Computed values

When Mg2AlSbN4 (No. 31) is calculated with PET-OMat-S+D3(BJ) (machine-learned potential), the volume of the unit cell is 200.8 Å³ and the number of formula units Z is 2.

We ran GGA-PBEsol on GaAlBP3 (No. 44) and found that its cell volume V (Z = 2) is 205.4 Å³ and its volume per atom is 17.12 Å³.

When Ba2US6 (No. 137) is calculated with GGA-PBE, the unit cell volume is 472.3 Å³ and the number of formula units Z is 2.

When CsSm2AsS2 (No. 164) is calculated with r2SCAN+rVV10, the volume of the conventional unit cell is 172.8 Å³, the number of atoms in the cell is 6 and the volume per atom is 28.80 Å³.

When ordered Sr0.5Ca0.5ZrO3 (No. 225) is calculated with GGA-PBE, the unit cell volume (40 atoms) is 574.3 Å³ and the volume per atom is 14.36 Å³.

We ran GGA-PBEsol on Fe4Ni2ZnGa (No. 115) and found that its conventional cell volume (Z = 1) is 90.26 Å³ and its volume per atom is 11.28 Å³.

We ran r2SCAN+rVV10 on TlAg3Br6Cl2 (No. 12) and found that its volume of the conventional unit cell is 644.6 Å³ and its number of formula units Z is 2.

We ran PBE+U on CsKCr4O9 (No. 12) and found that its volume of the unit cell is 853.2 Å³ and its number of formula units Z is 4.

We ran PET-OMat-S (machine-learned potential) on Zn2GaAl2 (P2/m) and found that its volume of the unit cell (Z = 1) is 86.22 Å³.

When Mg2SSe (No. 156) is calculated with PET-OMat-S (machine-learned potential), the unit cell volume is 99.84 Å³ and the number of formula units Z is 1.

We ran GGA-PBEsol on ScZrZn2 (Amm2) and found that its unit cell volume is 146.2 Å³ and its number of formula units Z is 2.

When Ni2Zn2Ge (No. 139) is calculated with r²SCAN, the conventional cell volume is 122.9 Å³ and the number of atoms in the cell is 10.

When SrCoSb (P63/mmc) is calculated with OFR2, the volume of the conventional unit cell is 146.7 Å³, the number of atoms in the cell is 6 and the volume per atom is 24.44 Å³.

When GdSb2O4I (No. 14) is calculated with r²SCAN, the volume of the unit cell is 610.2 Å³, the number of formula units Z is 4 and the volume per atom is 19.07 Å³.

When Ruddlesden-Popper Sr2HfO4 (I4/mmm) is calculated with rSCAN, the volume of the conventional unit cell is 211.4 Å³ and the number of formula units Z is 2.

We ran PET-MAD-S 1.6 (machine-learned potential) on Ca3Ag3BiP2 (No. 174) and found that its cell volume is 197.9 Å³ and its number of formula units Z is 1.